Computed values

Calculations on the (10-1) surface plane of C13H14Cl2N2Pb [P21/m, No. 11] (outermost layer Pb, subsurface 2 H) with r²SCAN+rVV10 yield a position of filled surface states above the valence band edge of 0.53 eV and a tensile surface stress τ averaged over in-plane directions of 0.1 N/m.

With r²SCAN, we obtain for the (100) surface plane of Bi2O9SrTa2 [Aea2, No. 41] (outermost layer a half layer of O, subsurface SrBi2Ta2O3) a position of filled surface states above the valence band edge of 0.23 eV and a tensile surface stress τ averaged over in-plane directions of 0.0 N/m.

With r²SCAN, we obtain for the (011) surface plane of N6Sr [Fddd, No. 70] (outermost layer N, subsurface N, N and Sr) a position of filled surface states above the valence band edge of 0.17 eV and a tensile surface stress τ averaged over in-plane directions of 0.4 N/m.

With r²SCAN, we obtain for the (11-2) surface of CaSnSiO5 [C2/c] (ending in O over O and O) a position of filled surface states above the valence band edge of 1.23 eV, an onset of empty surface states below the bulk CB edge of 0.38 eV and a tensile surface stress τ averaged over in-plane directions of 1.0 N/m.

Calculations on the (01-15) surface plane of B2Ba2MgO6 [R-3m, No. 166] (outermost layer O, subsurface 2 O) with r²SCAN yield a position of filled surface states above the valence band edge of 0.23 eV, an onset of empty surface states below the bulk CB edge of 1.26 eV and a tensile surface stress τ averaged over in-plane directions of 0.3 N/m.

With r²SCAN, we obtain for the (10-10) surface plane of Cl6NbO4Pr3 [P63/m, No. 176] (outermost layer Cl, subsurface Cl) (remark: 4f levels left out) a position of filled surface states above the valence band edge of 0.30 eV and a tensile surface stress τ averaged over in-plane directions of 0.4 N/m.

With r²SCAN+rVV10, we obtain for the (10-10) surface plane of BaCa2Se3 [P-3m1, No. 164] (outermost layer Se (out of CaSe), subsurface Ca (out of CaSe) and BaSe) a position of filled surface states above the valence band edge of 0.89 eV and a tensile surface stress τ averaged over in-plane directions of 0.2 N/m.

With r²SCAN, we obtain for the (10-10) surface of LaAlH6 [R-3m] (ending in H over 2 H and LaAl) a position of filled surface states above the valence band edge of 0.25 eV and a tensile surface stress τ averaged over in-plane directions of 0.8 N/m.

Calculations on the (0001) surface of Ca3(BO3)2 [R-3c] (ending in BO3 over 3 Ca) with r²SCAN yield a position of filled surface states above the valence band edge of 0.21 eV, an onset of empty surface states below the bulk CB edge of 0.72 eV and a tensile surface stress τ averaged over in-plane directions of -0.2 N/m.

Calculations on the (11-20) surface plane of GaO12P3Zr2 [R-3c, No. 167] (outermost layer 2 O, subsurface a half layer of O, P, a half layer of O, 2 P, 2 O and 4 O) with r²SCAN yield a position of filled surface states above the valence band edge of 2.74 eV and a tensile surface stress τ averaged over in-plane directions of -0.1 N/m.